{"compound": "Zr8Au (101)", "space_group": "I4/mmm", "system": "11.6 Å thin film", "method": "hybrid DFT (HSE06)", "work function φ [eV]": 3.48}
{"compound": "Zr2Al3 (111)", "space_group": "Fdd2", "system": "Zr termination above Al", "method": "DFT (r2SCAN)", "work function φ [eV]": 3.71}